First-principles data

SrCO3 (P21/m)
functional: r2SCAN shifted to the HSE06 gap
refractive index (589 nm, 21° from c): 1.52
b-axis refractive index at 589 nm: 1.69
n(589 nm) at 39° from the a axis: 1.69
experiment: SrCO3 (Pnma): refractive index 1.61 (at 589 nm)

rhombohedral BaTiO3
functional: r2SCAN shifted to the HSE06 gap
ordinary-ray index of refraction at a wavelength of 589 nm: 2.31
real part of the refractive index for E ∥ c at 589 nm: 2.22
experiment: BaTiO3 (phase not stated): refractive index 2.4 (single crystal, at 550 nm, along c, tetragonal 4mm); BaTiO3 (tetragonal 4mm, P4mm): refractive index 2.41 (single crystal, at 633 nm, in the basal plane)

Cl2 Hg1 Sb2 Se2 (C2/m)
functional: r2SCAN+rVV10 shifted to the HSE06 gap
refractive index (589 nm, 51° from c): 3.30
n(589 nm) at 34° from the a axis: 3.44
b-axis refractive index at 589 nm: 3.68

Mg1 O6 Si2 Sr1 (C2/c)
functional: r2SCAN shifted to the HSE06 gap
refractive index for 589 nm light polarised parallel to the a-axis: 1.58
b-axis refractive index at 589 nm: 1.60
refractive index n for 589 nm light polarised normal to (001): 1.61

Cu1 Sr1 Te3 Y1 (Cmcm)
functional: r2SCAN+rVV10 shifted to the HSE06 gap
refractive index for 589 nm light polarised parallel to the a-axis: 3.25
b-axis refractive index at 589 nm: 3.29
real part of the refractive index for E ∥ c at 589 nm: 3.30

Ca1 Cl6 K1 V1 (P-31c)
functional: r2SCAN+U+rVV10 shifted to the HSE06 gap
ordinary-ray index of refraction at a wavelength of 589 nm: 1.72
real part of the refractive index for E ∥ c at 589 nm: 1.70

CdI2-type VI2
functional: r2SCAN+U+rVV10 shifted to the HSE06 gap
ordinary-ray index of refraction at a wavelength of 589 nm: 2.25
real part of the refractive index for E ∥ c at 589 nm: 2.16

Ra2LuMoO6 (Immm)
functional: r2SCAN+U shifted to the HSE06 gap
refractive index for 589 nm light polarised parallel to the a-axis: 2.43
b-axis refractive index at 589 nm: 2.37
real part of the refractive index for E ∥ c at 589 nm: 2.43

C7H3NO6U (P21/c)
functional: r2SCAN+rVV10 shifted to the HSE06 gap
refractive index (589 nm, 15° from c): 1.64
b-axis refractive index at 589 nm: 1.83
n(589 nm) at 45° from the a axis: 1.88

CaRhTeO6 (P312)
functional: r2SCAN shifted to the HSE06 gap
ordinary-ray index of refraction at a wavelength of 589 nm: 2.35
real part of the refractive index for E ∥ c at 589 nm: 1.57

Pu1 Se2 Tl1 (R-3m)
functional: r2SCAN+rVV10 shifted to the HSE06 gap
ordinary-ray index of refraction at a wavelength of 589 nm: 2.89
real part of the refractive index for E ∥ c at 589 nm: 2.65

K3NaNp2O9 (P-3m1)
functional: r2SCAN shifted to the HSE06 gap + SOC
ordinary-ray index of refraction at a wavelength of 589 nm: 2.15
real part of the refractive index for E ∥ c at 589 nm: 2.17

B2 Na1 O5 Sc1 (P21/c)
functional: r2SCAN shifted to the HSE06 gap
refractive index (589 nm, 4° from c): 1.64
refractive index n for 589 nm light polarised nearly normal to the b–c plane: 1.69
b-axis refractive index at 589 nm: 1.72

NaLiZnF4 (Cmcm)
functional: r2SCAN shifted to the HSE06 gap
refractive index for 589 nm light polarised parallel to the a-axis: 1.37
b-axis refractive index at 589 nm: 1.39
real part of the refractive index for E ∥ c at 589 nm: 1.39

Bi3TaO7 (P-1)
functional: r2SCAN shifted to the HSE06 gap
refractive index (589 nm, 28° from c): 2.41
n(589 nm) at 29° from the a axis: 2.44
index of refraction at 589 nm for polarization perpendicular to the ac-plane: 2.45

F6 K1 Ni1 Tl1 (P-31c)
functional: r2SCAN+U shifted to the HSE06 gap
ordinary-ray index of refraction at a wavelength of 589 nm: 1.54
real part of the refractive index for E ∥ c at 589 nm: 1.48

fibrous red phosphorus (P)
functional: r2SCAN+rVV10 shifted to the HSE06 gap
n(589 nm) at 41° from the a axis: 3.02
refractive index (589 nm, 45° from c): 3.21
refractive index at 589 nm in a direction 34° from the b axis: 3.51

MgNiCo3O8 (R-3m)
functional: r2SCAN+U shifted to the HSE06 gap
ordinary-ray index of refraction at a wavelength of 589 nm: 3.05
real part of the refractive index for E ∥ c at 589 nm: 2.57

Ge2 Hg1 I4 (R-3m)
functional: r2SCAN+rVV10 shifted to the HSE06 gap
ordinary-ray index of refraction at a wavelength of 589 nm: 3.20
real part of the refractive index for E ∥ c at 589 nm: 3.10

Cs3 O14 V5 (P31m)
functional: r2SCAN shifted to the HSE06 gap
ordinary-ray index of refraction at a wavelength of 589 nm: 2.15
real part of the refractive index for E ∥ c at 589 nm: 1.99

C24H24I2S2Si2 (P-1)
functional: r2SCAN+rVV10 shifted to the HSE06 gap
refractive index at 589 nm in a direction 19° from the b axis: 1.64
refractive index (589 nm, 24° from c): 2.09
n(589 nm) at 35° from the a axis: 2.71

bayerite Al(OH)3
functional: r2SCAN+rVV10 shifted to the HSE06 gap
b-axis refractive index at 589 nm: 1.58
refractive index (589 nm, 36° from c): 1.59
n(589 nm) at 19° from the a axis: 1.60
experiment: Al(OH)3 (bayerite, P21/c): refractive index 1.58 (average index)

C15H18O7 (P21)
functional: r2SCAN+rVV10 shifted to the HSE06 gap
refractive index (589 nm, 45° from c): 1.58
b-axis refractive index at 589 nm: 1.67
n(589 nm) at 27° from the a axis: 1.68

4H-SrMnO3 (P63/mmc)
functional: r2SCAN+U shifted to the HSE06 gap
ordinary-ray index of refraction at a wavelength of 589 nm: 2.35
real part of the refractive index for E ∥ c at 589 nm: 2.50